Simulation summary

Crystal	Space group	Case	Method	Remark	Result	measured
TiSiC$_{2}$	P$\bar{4}$m2, tetragonal	+2% uniaxial strain along [001], other dimensions held	GW (G0W0 from PBEsol)	-	calculated smallest direct gap 0.760 eV	-
ScCu3In2O6	P-3m1	-	DFT-r2SCAN	-	calculated smallest direct gap 1.347 eV	-
BiLuO$_{3}$	R$\bar{3}$, rhombohedral	at 4 GPa	PBE0	-	calculated smallest direct gap 4.300 eV	-
C12H14Cl2N2O8	P-1	-	mTASK	-	calculated smallest direct gap 4.322 eV	-
ordered Rb0.5K0.5BaSb	P-6m2, no. 187	on the lattice of CsKBa2Sb2	DFT-r2SCAN	-	calculated smallest direct gap 0.919 eV	-
NaSbSe$_{2}$	R$\bar{3}$m, rhombohedral	+1.5% biaxial strain in the (11-20) plane	Hartree-Fock	-	calculated smallest direct gap 6.204 eV	unstrained NaSbSe2 (Fm-3m): band gap 1.3 eV (298 K, approximate)
C$_{2}$H$_{8}$Cl$_{2}$N$_{4}$Se$_{2}$Zn	P$\bar{1}$, triclinic	-	r2SCAN+D3(BJ)	-	calculated smallest direct gap 3.846 eV	-
rucklidgeite (PbBi2Te4)	R-3m	-	DFT-HSE06	-	calculated smallest direct gap 1.000 eV	-
Zn$_{2}$STe	I$\bar{4}$2d, tetragonal	-	HLE17	-	calculated smallest direct gap 2.321 eV	-
PbZr$_{3}$Sr$_{4}$O$_{12}$	Im$\bar{3}$m, cubic	-	r2SCANh	-	calculated smallest direct gap 4.269 eV	-
AgO$_{2}$F	C222$_{1}$, orthorhombic	-	HSE06+D3(BJ)	doubtful	calculated smallest direct gap 0.651 eV	-
2H-CuYO$_{2}$	-	-1.5% biaxial strain in the (0001) plane	DFT-HSE06	-	calculated smallest direct gap 4.136 eV; median energy of the optical transitions 9.093 eV; energy relative to the unstrained cell 4.888 meV/atom; mean in-plane stress, positive in tension -3.253 GPa	-